* Sr2Cu3O5 (Cmmm), T = 300 K: r²SCAN median speed (heat carriers along the worst direction) 2.0 km/s, median lifetime (heat carriers along the worst direction) 5.7 ps
* CsCrCl3 (C2/c), T = 300 K: r²SCAN+U+rVV10 median speed (heat carriers along the worst direction) 1.4 km/s, median lifetime (heat carriers along the worst direction) 5.5 ps
* La2OS2 (Pnma), T = 300 K: r²SCAN median speed (heat carriers along the best direction) 1.7 km/s, median lifetime (heat carriers along the best direction) 8.0 ps
* BiSiTe3 (P-31m), T = 600 K: r²SCAN+rVV10 median speed (heat carriers along the worst direction) 0.87 km/s, median lifetime (heat carriers along the worst direction) 28 ps